Calculated properties

When Ca2Ni4Ge3Si [P-4m2] is calculated with r²SCAN, the cell volume (10 atoms) is 157.9 Å³.
We ran r2SCAN+D4 on N₃S₄Br [P2₁/m] and found that its conventional cell volume is 368.0 Å³ and its number of atoms in the cell is 16.
We ran LDA on Zr₂SnS₆ [C2/m] and found that its cell volume is 382.1 Å³ and its number of atoms in the cell is 18.
We ran PBE+D4 on 3C-GaP and found that its volume of the conventional unit cell is 161.8 Å³ and its number of formula units Z is 4.
When Li2CaGeO4 [I-42m] is calculated with MACE-MPA-0 (machine-learned potential), the unit-cell volume is 182.7 Å³ and the number of atoms in the cell is 16.
When SnTiO4 [P312] is calculated with SevenNet-0 (machine-learned potential), the volume of the conventional unit cell is 308.8 Å³ and the number of atoms in the cell is 12.
When RbIn₃S₄ [I422] is calculated with r2SCAN+rVV10, the unit cell volume is 411.5 Å³ and the number of atoms in the cell is 16.
We ran r2SCAN+rVV10 on VSnAs2 [Cm] and found that its conventional cell volume is 346.2 Å³ and its number of formula units Z is 4.
When HfMo₂N₂ [Immm] is calculated with r²SCAN, the cell volume V is 119.6 Å³, the number of atoms in the cell is 10 and the volume per atom is 11.96 Å³.
We ran LDA on ordered BiSbSe₁.₅S₀.₅Te [Cm] and found that its conventional cell volume is 1106 Å³, its number of atoms in the cell is 40 and its volume per atom is 27.65 Å³.
We ran r2SCAN+D4 on Mg₂C₃ [C2/m] and found that its unit-cell volume is 107.6 Å³ and its number of formula units Z is 2.
When Y2Ru4BCP2 [C2/m] is calculated with r2SCAN+SOC, the unit cell volume (20 atoms) is 295.5 Å³.